Computed values

1. tetragonal Hg2Cd2ZnTe5 [I-4m2, no. 119]: r²SCAN+rVV10 gap slope with pressure 64.1 meV/GPa, calculated gap slope with log volume -2.86 eV, calculated least direct gap slope with log volume -2.86 eV, hydrostatic bulk modulus 44.7 GPa
2. monoclinic MnO(SO4) [C2/c, no. 15]: r²SCAN+U gap slope with pressure 31.4 meV/GPa, calculated gap slope with log volume -2.81 eV, calculated least direct gap slope with log volume -3.19 eV, log moment slope with log volume 0.26, hydrostatic bulk modulus 89.4 GPa